First-principles data

compound; space group; theory; result
CaZr(PO₄)₂; C2/m; r2SCAN shifted to the HSE06 gap; "refractive index in the long-wavelength limit 1.70; optical dielectric constant 2.88; refractive index at 589 nm 1.72; optical anisotropy Δn in the long-wavelength limit 0.051; Δn at 589 nm 0.055; Abbe coefficient 53"
SrBiO2Br; Cmcm; r2SCAN shifted to the HSE06 gap; "refractive index in the long-wavelength limit 2.03; optical dielectric constant 4.13; refractive index at 589 nm 2.09; optical anisotropy Δn in the long-wavelength limit 0.107; Δn at 589 nm 0.117; Abbe coefficient 26"
Tl₂HgNpBr₈; P2/m; r2SCAN+rVV10 shifted to the HSE06 gap; "refractive index in the long-wavelength limit 1.99; optical dielectric constant 3.97; refractive index at 589 nm 2.08; optical anisotropy Δn in the long-wavelength limit 0.123; Δn at 589 nm 0.152; photon energy at which the direct absorption coefficient reaches 1 μm⁻¹ 2.66 eV"
K2UPuO6; Fm-3m; r2SCAN shifted to the HSE06 gap; "refractive index in the long-wavelength limit 2.05; optical dielectric constant 4.20; refractive index at 589 nm 2.12; Abbe coefficient 18; photon energy at which the direct absorption coefficient reaches 1 μm⁻¹ 3.37 eV; computed absorption edge offset above E_g 0.49 eV"